Computed values

crystal; space group; method; result
AlInSb2; #160; PET-OMat-S (machine-learned potential); "volume of the conventional unit cell (hexagonal axes) 399.0 Å³; number of atoms in the cell 12"
Ru2PdSi2; P4/mbm; DFT (PBEsol); "volume of the conventional unit cell 131.6 Å³; number of atoms in the cell 10"
double perovskite IrLa2NaO6; -; r2SCAN meta-GGA; "volume of the conventional unit cell (Z = 2) 267.6 Å³; volume per atom 13.38 Å³"
Ga2Ir2LaSr; #164; SevenNet-0 (machine-learned potential); volume of the conventional unit cell (Z = 1) 142.1 Å³
Ca2O6WZn; #14; r2SCAN+U; "volume of the conventional unit cell 233.2 Å³; number of formula units Z 2"
Rh; -; LAK; "volume of the conventional unit cell 58.00 Å³; number of atoms in the cell 4"
NaRhS2; #166; DFT-LDA; "volume of the conventional unit cell (hexagonal axes) 201.4 Å³; number of formula units Z 3; volume per atom 16.78 Å³"
Pb5SSe3Te; #107; SOGGA; "volume of the conventional unit cell 570.4 Å³; number of formula units Z 2"
Fe2La3O10; #12; DFT (PBE); "volume of the conventional unit cell 391.5 Å³; number of formula units Z 2"
Cs2F6InNa double perovskite; -; DFT (PBE); "volume of the conventional unit cell 747.6 Å³; number of atoms in the cell 40; volume per atom 18.69 Å³"
CdCl4Hg2; #12; HSE06+D3; "volume of the conventional unit cell 369.9 Å³; number of formula units Z 2; volume per atom 26.42 Å³"
LiN3V2; #63; r2SCAN meta-GGA; volume of the conventional unit cell (Z = 4) 243.1 Å³
AsCl4Sb3Te4; #8; rVV10; volume of the conventional unit cell (Z = 2) 756.7 Å³
beta-Sn; I41/amd; SCAN; volume of the conventional unit cell (4 atoms) 109.8 Å³
Po4TaTl3; #217; r2SCAN+rVV10; "volume of the conventional unit cell 594.1 Å³; number of formula units Z 2; volume per atom 37.13 Å³"
CaScSe2; #129; PET-MAD-S 1.6 (machine-learned potential); volume of the conventional unit cell (Z = 2) 184.5 Å³